Computed values

tetragonal Ca2Ir4InSi3 (P-4m2) by AM05 -> cell volume (Z = 1) 174.6 Å³, volume per atom 17.46 Å³
hexagonal Ti2SiC (P6_3/mmc) by PBEsol -> unit cell volume 100.7 Å³, number of atoms in the cell 8
tetragonal BeAu2F4 (I-42m) by PBEsol -> volume of the conventional unit cell 201.7 Å³, number of atoms in the cell 14
monoclinic CaZn2Bi2 (C2/m) by PBEsol -> volume of the unit cell (10 atoms) 266.9 Å³
rhombohedral AuCu3OS (R3m) by PBE+U+D3 (remark: doubtful: it relaxed to a cell whose proportions differ from the given one's by over 8%) -> conventional cell volume (hexagonal axes, Z = 3) 310.7 Å³
CsCl-type YTl (Pm-3m) by PBEsol -> volume of the conventional unit cell (2 atoms) 52.20 Å³
rhombohedral ordered Pb3P0.5As1.5 (R-3m) by LDA -> volume of the unit cell (hexagonal axes) 921.2 Å³, number of atoms in the cell 30, volume per atom 30.71 Å³
ScYO3 (R-3) by LDA -> cell volume (hexagonal axes) 371.8 Å³, number of formula units Z 6, volume per atom 12.39 Å³
SrGaSi (Pmmm) by PBEsol -> cell volume (6 atoms) 139.2 Å³
trigonal Mn2TeSe (P3m1) by MACE-MPA-0 (machine-learned potential) -> volume of the unit cell 237.3 Å³, number of formula units Z 2, volume per atom 29.67 Å³
Cu2FeBr6 (C2/c) by r2SCAN+U+rVV10 -> conventional cell volume (36 atoms) 1002 Å³, volume per atom 27.84 Å³
Ni8ZnHg5Ge2 (Amm2) by r2SCAN -> cell volume V 455.2 Å³, number of atoms in the cell 32
trigonal ordered W0.5Mo0.5N (P-3m1) by PBEsol -> unit-cell volume (4 atoms) 39.42 Å³
hcp Co (P63/mmc) by PBEsol -> unit-cell volume 20.72 Å³, number of atoms in the cell 2
MoPd4 (I4/mmm) by PBEsol+D3(BJ)-ATM -> volume of the unit cell 142.7 Å³, number of atoms in the cell 10, volume per atom 14.27 Å³
tetragonal Ni5Pd2Cu (P4/mmm) by PBEsol -> unit cell volume 93.12 Å³, number of formula units Z 1
rhombohedral CaZnSnN2 (R3m) by r2SCAN -> unit-cell volume (hexagonal axes) 225.2 Å³, number of atoms in the cell 15
orthorhombic KSe (Cmce) by LDA (remark: doubtful: it relaxed to a cell whose proportions differ from the given one's by over 8%) -> volume of the conventional unit cell (16 atoms) 474.4 Å³, volume per atom 29.65 Å³
triclinic CuSO4·5H2O (P-1) by HSE06 -> volume of the unit cell 372.1 Å³, number of atoms in the cell 42
4H-SnS2 (P6_3mc) by MACE-MPA-0+D3(BJ) (machine-learned potential) -> volume of the conventional unit cell (Z = 2) 133.1 Å³
trigonal Au5PdSn6 (P-3m1) by PBEsol -> unit cell volume 263.7 Å³, number of atoms in the cell 12
In6IrO12 (R-3) by r2SCAN -> volume of the conventional unit cell (hexagonal axes, 57 atoms) 698.2 Å³
cubic RbAu (F-43m) by PBE -> unit cell volume 499.8 Å³, number of atoms in the cell 8
tetragonal Tb2Au3Tl11 (P4/mmm) by r2SCAN -> unit cell volume 436.8 Å³, number of formula units Z 1, volume per atom 27.30 Å³
monoclinic Ru2Rh5Pt5 (C2/m) by r2SCAN -> unit cell volume (24 atoms) 344.9 Å³
orthorhombic Hg3PbS3Te (Pmn2_1) by HSEsol -> unit-cell volume 433.2 Å³, number of atoms in the cell 16, volume per atom 27.07 Å³
SiC (C2) by GFN1-xTB (tight binding) -> unit cell volume (24 atoms) 274.7 Å³
monoclinic Pb2TeSeO6 (Pm) by PBEsol -> unit cell volume (Z = 1) 161.9 Å³
tetragonal Nb2RhNiCu2Al2 (P-4m2) by r2SCAN -> volume of the unit cell 112.1 Å³, number of formula units Z 1
orthorhombic BeZnS2 (Pmn2_1) by PET-OMat-S+D3(BJ) (machine-learned potential) -> unit-cell volume 132.0 Å³, number of formula units Z 2, volume per atom 16.50 Å³
monoclinic K4AgAuSbAs (Cm) by PET-OMAD-S (machine-learned potential) -> cell volume V (Z = 2) 493.5 Å³
rhombohedral BaAl2Sb2O7 (R32) by r2SCAN -> unit cell volume (hexagonal axes, 36 atoms) 620.3 Å³, volume per atom 17.23 Å³